Computed values

Within r2SCAN+D3(BJ), KSnSeS2 (space group P1, #1) is found to have a unit-cell volume of 280.8 Å³ and a number of formula units Z of 2. Within r²SCAN, Hf2ON2 (space group Iba2, #45) is found to have a unit cell volume (Z = 16) of 1016 Å³. SrCd2CO (space group P3m1, #156) was studied in SevenNet-l3i5 (machine-learned potential), where its cell volume V (Z = 1) equals 93.02 Å³. LaYSeS (space group Cm, #8) was studied in GGA-PBEsol, where its unit cell volume (8 atoms) equals 189.4 Å³.